Computed values

| Formula | Space group | Case | Functional | Remark | Result |
|---|---|---|---|---|---|
| Mg$_5$Pd$_{10}$Si$_{16}$ (magnesium palladium silicide) | F$\bar{4}$3m, #216 | - | HSE06 + SOC | - | undoped Seebeck coefficient at 300 K -77 uV/K; undoped Seebeck coefficient at 600 K -59 uV/K; undoped Seebeck coefficient at 900 K -47 uV/K |
| C$_{10}$H$_{11}$N$_3$O | Cc, #9 | - | r2SCAN+rVV10 | - | n-type DOS effective mass 7.8 m_e; electron effective density of states (Nc) at 300 K 5.5e+20 cm^-3; spacing of the two lowest CBs 0.00 eV; m$_h$* 3.8 m_e; density of states effective mass of holes 4.5 m_e; N$_V$ (300 K) 2.4e+20 cm^-3 |
| Zr$_3$Co$_2$Pd intermetallic | P4/mmm, #123 | - | r²SCAN | - | modulus of rigidity (G) 49.9 GPa; elastic modulus 134 GPa; Poisson's ratio ν 0.34; ρ$_{calc}$ 8.01 g/cm³; incompressibility K 136 GPa; elastic anisotropy index Aᵁ 0.11 |
| RbZnBP$_2$O$_8$ | P$\bar{1}$, #2 | - | r²SCAN | - | computed direct gap E$_g$^dir 5.82 eV |
| TaMoC2 | P2 | - | r²SCAN | - | volume 10.9 Å³/atom |
| Y$_3$CuGeS$_7$ | P6$_3$, #173 | Ge vacancy | r2SCAN with HSE06 band edges | further charges may be stable | (−2/−4) level relative to the valence band maximum 1.67 eV; (−2/−4) level's depth below the conduction band minimum 1.19 eV |
| Ag$_2$Cu$_2$TeO$_6$ | C2/m, #12 | evaluated at temperature T = 300 K | r²SCAN | - | lattice contribution to the thermal conductivity along a within one grain of size 100 nm 3.1 W m⁻¹ K⁻¹; b-axis lattice thermal conductivity of a single 100 nm grain 5.5 W m⁻¹ K⁻¹; κ$_L$ along c in a single 100 nm grain 4.1 W m⁻¹ K⁻¹ |
| TeOCl$_2$ | Pca2$_1$, #29 | - | r2SCAN+D3(BJ) | doubtful: it relaxed to a cell whose proportions differ from the given one's by over 8% | softest optical mode frequency at q = 0 (negative if unstable) 13.48 cm-1 |